## WReTe2 in P-4m2, No. 115
r2SCAN+rVV10 results
mass density: 10.38 g/cm3
energy above the convex hull of competing phases: 478 meV/atom
cohesive energy E_c: 5.00 eV atom⁻¹
N(E_F): 0.52 per eV per atom

## Li2NpS3 in Cmmm, No. 65
r2SCAN meta-GGA results
mass density: 4.44 g/cm3
energy above the convex hull of competing phases: -25 meV/atom
cohesive energy E_c: 4.45 eV atom⁻¹